First-principles data

Q: What does PBEsol give for TiOsTe [F-43m]?
A: The volume of the conventional unit cell is 228.9 Å³ and the number of atoms in the cell is 12.

Q: What does r²SCAN+rVV10 give for Ca6GeBi2 [P-62m]?
A: The conventional cell volume (9 atoms) is 277.6 Å³ and the volume per atom is 30.84 Å³.

Q: What does PBE+D3(BJ) give for HfO2 [P-3m1]?
A: The conventional cell volume is 41.79 Å³ and the number of formula units Z is 1.

Task: estimate the r2SCAN result for Sr2H3I [P-3m1].
Answer: unit-cell volume (Z = 1) 119.3 Å³

Q: What does Stillinger-Weber (force field) give for CdZn3S2Se2 [P3m1]?
A: The unit cell volume (8 atoms) is 178.9 Å³.

Q: What does PBE give for Na2TaNbO6 [R3]?
A: The unit cell volume (hexagonal axes) is 368.0 Å³, the number of atoms in the cell is 30 and the volume per atom is 12.27 Å³.

Q: What does SevenNet-l3i5 (machine-learned potential) give for Y2Ni2Sn [P4/mbm]?
A: The cell volume (10 atoms) is 201.5 Å³.

Task: estimate the HSE06 result for SrIrNi [Imma].
Answer: conventional cell volume 213.4 Å³ and number of formula units Z 4